DFT results

* Ca4Mg2CoRh3 [C2]: PBEsol E_mix (ref. Ca2MgRh2 and Ca2MgCo2, both Immm) 2.052 meV/atom, isotropic Poisson ratio (VRH) 0.309, polycrystalline P-wave velocity 4.659 km/s, speed of sound (shear waves, polycrystal) 2.449 km/s, elastic-constant Debye temperature TD 296.7 K